Simulation summary

| Crystal | Symmetry | Functional | Remark | Result |
|---|---|---|---|---|
| Mg2HgZn2Se5 | I-4m2 | r2SCAN+rVV10 | - | E above hull 29 meV/atom; E_coh 3.07 eV/atom; density ρ 5.13 g/cc; formation enthalpy with spin-orbit coupling -0.944 eV/atom |
| Ca6PuO8 | Fm-3m, no. 225 | r2SCAN | - | E above hull 76 meV/atom; E_coh 5.78 eV/atom; density ρ 4.53 g/cc; formation enthalpy with spin-orbit coupling -3.225 eV/atom |
| KScP2O7 | P21/c | r2SCAN | - | E above hull 0.0 meV/atom; E_coh 5.74 eV/atom; density ρ 2.74 g/cc |
| C4H12I5N | C2/c, no. 15 | r2SCAN+rVV10 | - | E above hull 72 meV/atom; E_coh 3.41 eV/atom; density ρ 3.24 g/cc; formation enthalpy with spin-orbit coupling -0.183 eV/atom |
| K3PrTb2O6 | C2/m, no. 12 | r2SCAN | 4f levels left out | E above hull 7 meV/atom; density ρ 5.51 g/cc |
| AgPb(CO3)2 | C2/c, no. 15 | r2SCAN | - | E above hull 26 meV/atom; E_coh 4.98 eV/atom; density ρ 5.62 g/cc; formation enthalpy with spin-orbit coupling -1.146 eV/atom |
| Li3SnV4O12 | P1, no. 1 | r2SCAN+U | - | E above hull 67 meV/atom; density ρ 4.48 g/cc; formation enthalpy with spin-orbit coupling -2.338 eV/atom |
| RbTlPbF6 | P312, no. 149 | r2SCAN | - | E above hull 69 meV/atom; E_coh 3.61 eV/atom; density ρ 5.32 g/cc; formation enthalpy with spin-orbit coupling -2.338 eV/atom |
| Fr3TlAs2 | Ibam, no. 72 | r2SCAN+rVV10 | - | E above hull 21 meV/atom; density ρ 6.67 g/cc; formation enthalpy with spin-orbit coupling -0.436 eV/atom |
| Rb2SeS | Cmcm | r2SCAN+rVV10 | - | E above hull 31 meV/atom; E_coh 2.94 eV/atom; density ρ 3.47 g/cc |
| CuSH | P2_1, no. 4 | r2SCAN+rVV10 | - | E above hull 34 meV/atom; E_coh 3.35 eV/atom; density ρ 3.79 g/cc |
| La3PuO4Cl4 | Pmm2, no. 25 | r2SCAN | - | E above hull 4 meV/atom; E_coh 6.04 eV/atom; density ρ 6.20 g/cc; formation enthalpy with spin-orbit coupling -3.392 eV/atom |